We ran r2SCAN+rVV10 on Pd2Se2S (space group Pmmn) and found that its density is 6.04 g/cm³, its energy above competing phases is 75 meV/atom and its cohesive energy is 3.78 eV/atom.
When InGaSeS2 (space group R3m) is calculated with r2SCAN+rVV10, the density is 4.72 g/cm³, the energy above competing phases is 40 meV/atom and the cohesive energy is 3.64 eV/atom.
When HfPtNiGa (space group P-6m2) is calculated with r2SCAN, the density is 13.31 g/cm³, the mean distance to the nearest neighbour is 2.564 Å, the lattice constant a is 4.158 Å, the lattice constant c is 8.362 Å and the mean distance from the Hf site to its first shell of neighbours is 2.851 Å.
We ran r2SCAN on Ba2Y2S5 (space group P21/m) and found that its density is 4.13 g/cm³, its energy above competing phases is 44 meV/atom and its cohesive energy is 5.44 eV/atom.
When amorphous In0.74W0.15Sn0.11Ox is calculated with r2SCAN+rVV10 (remark: a learned potential made the glass), the density is 6.867 g/cm³, the Young's modulus is 97.540 GPa, the mean coordination of the cations is 5.621, the mean bond length is 2.101 Å and the formation energy is -1.880 eV/atom.
We ran r2SCAN on PdTl2 (space group I4/mcm) and found that its density is 12.66 g/cm³, its energy above competing phases is 3 meV/atom, its cohesive energy is 2.92 eV/atom and its states at Fermi level is 0.40 per eV per atom.
When amorphous GaGeSe (atomic ratio Ga:Ge:Se = 16:45:39) is calculated with r2SCAN+rVV10 (remark: a learned potential made the glass), the density is 4.96 g/cm³.
We ran r2SCAN on Y2NiGe (space group Amm2) and found that its density is 5.92 g/cm³, its energy above competing phases is 54 meV/atom, its cohesive energy is 4.90 eV/atom and its states at Fermi level is 0.56 per eV per atom.